{"formula": "SnMg₂SiAs₄", "sg": "I4̄", "xc": "HSE06", "unit cell volume [Å³]": 408.0, "number of formula units Z": 2, "volume per atom [Å³]": 25.50}
{"formula": "hcp Mg", "xc": "PBE", "volume of the unit cell [Å³]": 45.76, "number of atoms in the cell": 2}
{"formula": "Ca8MgCd3As4Te6", "sg": "P3m1", "xc": "r2SCAN+rVV10", "cell volume V [Å³]": 617.5, "number of atoms in the cell": 22}
{"formula": "Al₂Ga₄InN₇", "sg": "R3m", "xc": "PBEsol", "unit-cell volume (hexagonal axes, 42 atoms) [Å³]": 489.8}